Calculations on KCrV2O7 in P2/c with r²SCAN+U yield a unit cell volume of 264.0 Å³ and a number of formula units Z of 2.

With DFT (r2SCAN), we obtain for BiSn$_2$Au$_6$ in No. 15 a unit-cell volume of 792.2 Å³ and a number of atoms in the cell of 36.

Calculations on BaTlO6I in P312 with DFT (PBEsol) yield a volume of the conventional unit cell (Z = 1) of 149.1 Å³.

With GFN1-xTB (tight binding), we obtain for AlGa$_3$BP$_5$ in No. 44 a unit cell volume of 401.5 Å³ and a number of atoms in the cell of 20.

With DFT (PBEsol), we obtain for In$_5$AgTe$_8$ in No. 5 a volume of the conventional unit cell of 956.9 Å³, a number of atoms in the cell of 28 and a volume per atom of 34.17 Å³.

Calculations on Al$_2$Mo in No. 180 with DFT (r2SCAN) yield a unit-cell volume (9 atoms) of 136.8 Å³.

Calculations on Rh$_2$MnYLa in No. 44 with SevenNet-l3i5 (machine-learned potential) yield a unit cell volume of 212.7 Å³ and a number of formula units Z of 2.

Calculations on NiTiAs$_2$ in No. 62 with DFT (r2SCAN) yield a volume of the conventional unit cell (Z = 4) of 241.0 Å³.

Calculations on Sn$_3$CuAs$_5$ in No. 1 with r²SCAN+rVV10 yield a conventional cell volume of 1857 Å³ and a number of atoms in the cell of 72.

With PET-MAD-S 1.6 (machine-learned potential), we obtain for CdCaGe in No. 129 a unit cell volume (Z = 2) of 141.3 Å³ and a volume per atom of 23.55 Å³.

With DFT (r2SCAN), we obtain for ZnCdTe$_2$ in No. 31 a volume of the unit cell of 254.2 Å³ and a number of atoms in the cell of 8.

Calculations on SnSi$_7$ in No. 215 with MACE-MPA-0 (machine-learned potential) yield a unit cell volume of 177.8 Å³ and a number of atoms in the cell of 8.

With B3PW91, we obtain for Hg$_3$Be$_3$S$_4$Se$_2$ in No. 156 a unit-cell volume of 250.5 Å³ and a number of formula units Z of 1.

Calculations on tetragonal PTO in No. 99 with MACE-MPA-0 (machine-learned potential) (remark: doubtful: it relaxed to a cell whose proportions differ from the given one's by over 8%) yield a unit cell volume of 72.17 Å³ and a number of formula units Z of 1.

With PET-OMAD-S (machine-learned potential), we obtain for Nb$_4$GeSiN$_2$ in No. 187 a conventional cell volume (8 atoms) of 108.7 Å³ and a volume per atom of 13.59 Å³.

With DFT (r2SCAN), we obtain for NbAu in P4/mmm a unit cell volume (Z = 1) of 34.78 Å³.